Calculated properties

Q: What does PET-OMat-S (machine-learned potential) give for trigonal Ag2Ni in P-3m1?
A: The cell volume (3 atoms) is 46.17 Å³ and the volume per atom is 15.39 Å³.